- Fe(TeO3)F [P21/c, no. 14], 600 K: r2SCAN+U phonon thermal conductivity along the a axis 2.7 W/mK, phonon thermal conductivity along b 2.2 W/mK, phonon thermal conductivity parallel to c 2.8 W/mK
- alpha-Mg2V2O7, holes: HSE06 with spin–orbit coupling (remark: The holes are so heavy that they may hop rather than move in bands, which the calculation assumes) 900 K Seebeck coefficient when doped to 1e+18 carriers per cubic centimeter 811 μV/K, 900 K Seebeck coefficient when doped to 1e+19 carriers per cubic centimeter 612 μV/K, 900 K Seebeck coefficient when doped to 1e+20 carriers per cubic centimeter 414 μV/K, 900 K Seebeck coefficient when doped to 1e+21 carriers per cubic centimeter 218 μV/K
- YP5 [P21/m, no. 11], holes: r2SCAN with spin–orbit coupling (remark: The undoped crystal's own electrons and holes change the coefficient by 10 μV/K or more up to 10¹⁹ per cm³ at 600 K and up to 10²⁰ at 900 K, and the second set's often at heavier doping and lower temperature too. Those values, of which some even have their sign reversed, hang on the gap, and on giving electrons and holes the same relaxation time. r2SCAN usually makes a gap too narrow. HSE06 gives these bands a gap of 0.70 eV) highest power factor normalised by the relaxation time at 300 K 5.2 ×10¹⁰ W/(m K² s), highest power factor normalised by the relaxation time at 900 K 26 ×10¹⁰ W/(m K² s)
- Gd6BCl12 [R-3, no. 148]: r2SCAN+rVV10 energy above the hull (EAH) 21 meV per atom, cohesive energy per atom 4.85 eV atom⁻¹, D_calc 4.47 g/cm³
- KBiSe2 [R-3m]: r2SCAN+rVV10 vibrational free energy F_vib at T = 50 K 18 meV per atom, vibrational free energy F_vib at T = 100 K 11 meV per atom, vibrational free energy F_vib at T = 200 K -17 meV per atom, vibrational free energy F_vib at T = 298 K -57 meV per atom, vibrational free energy F_vib at T = 600 K -226 meV per atom, vibrational free energy F_vib at T = 1000 K -508 meV per atom
- Pt2Au [Immm, no. 71]: rSCAN ΔEf 0.1 eV atom⁻¹
- Pt3Se4 [R-3m, no. 166]: r2SCAN+rVV10 single-crystal elastic constant C11 175 GPa, single-crystal elastic constant C12 68.3 GPa, single-crystal elastic constant C13 40.5 GPa, single-crystal elastic constant C33 61.6 GPa, single-crystal elastic constant C44 30.0 GPa, single-crystal elastic constant C14 14.8 GPa
- LaPdIn4Ga2 [P4/mmm, no. 123]: DFT-PBEsol volume 22 Å³ per atom
- RbBa2GeO4F [I4/mcm]: DFT (r2SCAN) volume 18 Å³ per atom
- Sr3As4S9 [Pna21, no. 33]: DFT (r2SCAN) mean atoms-in-molecules (AIM) basin volume for Sr 18.9 Å3, mean atoms-in-molecules (AIM) basin volume for As 19.2 Å3, mean atoms-in-molecules (AIM) basin volume for S 29.0 Å3
- Li3In2(PO4)3 [R-3], holes: r2SCAN with spin–orbit coupling (remark: The holes are so heavy that they may hop rather than move in bands, which the calculation assumes) highest power factor normalised by the relaxation time at 300 K 5.3 ×10¹⁰ W/(m K² s), highest power factor normalised by the relaxation time at 600 K 5.8 ×10¹⁰ W/(m K² s), highest power factor normalised by the relaxation time at 900 K 6.2 ×10¹⁰ W/(m K² s)
- amorphous 62.1SiO2-13.7P2O5-10.6B2O3-13.7ZrO2 (mol%): r2SCAN+rVV10 (remark: a learned potential made the glass) material density 2.590 g/cm³, elastic modulus (E) 59.173 GPa, ⟨CN_cation⟩ 4.056, average bond length 1.638 Å, formation energy -2.812 eV atom⁻¹
- LuSAt [Pmmn, no. 59]: r2SCAN+rVV10 hole eff. mass (a direction) 0.19 mₑ, mh* along c 1.1 mₑ, mh* (∥ b) 1.6 mₑ
- SrY2Pt9 [R-3m, no. 166]: DFT (r2SCAN) unscreened plasma frequency 3.60 eV, rms Fermi velocity ⟨v_F²⟩^(1/2) 3.63 ×10⁵ m/s, ρ0λ product 14.8 ×10⁻¹⁶ Ω m², ωp,min 2.79 eV, plasma frequency along the direction where it is highest 3.95 eV, electrical resistivity times electron mean free path (ρ·λ) for transport along the best axis 12.7 ×10⁻¹⁶ Ω m²
- Ba4Ir3O10 [Cmce, no. 64], neutral V(Ir), Wyckoff 4a, (x, y, z) = (0, 0, 0), Ir-rich chemical potentials: DFT (r2SCAN) formation energy E_f 0.6 eV
- Zn3SeS2 [Cc]: DFT (r2SCAN) energy above the hull (EAH) 6 meV per atom, cohesive energy per atom 3.07 eV atom⁻¹, D_calc 4.56 g/cm³